Calculated properties

When SrSnHgO2Cl2 [Cm, #8] is calculated with DFT (PBEsol), the volume of the conventional unit cell (Z = 2) is 292.0 Å³.
We ran r²SCAN+rVV10 on Sr2NpZrS6 [P21/c] and found that its cell volume V is 494.8 Å³ and its number of formula units Z is 2.
We ran r²SCAN+rVV10 on GeTe [P6_3/mmc, #194] and found that its conventional cell volume (Z = 2) is 107.4 Å³.
We ran OFR2 on Ba2ErPO6 [Fm-3m, #225] and found that its volume of the unit cell is 508.2 Å³, its number of formula units Z is 4 and its volume per atom is 12.70 Å³.
We ran r2SCAN meta-GGA on Ba2Mg2Al15 [R-3m, #166] and found that its conventional cell volume (hexagonal axes) is 1143 Å³, its number of formula units Z is 3 and its volume per atom is 20.05 Å³.
When Ti3Ir2PtAl3 [P-62m, #189] is calculated with DFT (PBEsol), the cell volume (Z = 1) is 136.1 Å³.
We ran SOGGA on Pd3HfSe5 [R3, #146] and found that its conventional cell volume (hexagonal axes, 27 atoms) is 501.6 Å³ and its volume per atom is 18.58 Å³.
When Sr2HgIn3 [P3m1] is calculated with r2SCAN meta-GGA, the conventional cell volume (6 atoms) is 178.4 Å³.
When SnGe2SeTe2 [Immm] is calculated with DFT (PBEsol), the unit cell volume (Z = 2) is 310.9 Å³ and the volume per atom is 25.91 Å³.
When In2BAl2Sb5 [Imm2, #44] is calculated with PET-OMat-S (machine-learned potential), the volume of the unit cell (20 atoms) is 595.2 Å³.
We ran r2SCAN meta-GGA on CaCuZnSi2 [I-4m2, #119] and found that its unit cell volume (10 atoms) is 168.0 Å³.
We ran r2SCAN meta-GGA on La3Zn2Sn2 [Immm, #71] and found that its unit-cell volume is 401.1 Å³, its number of atoms in the cell is 14 and its volume per atom is 28.65 Å³.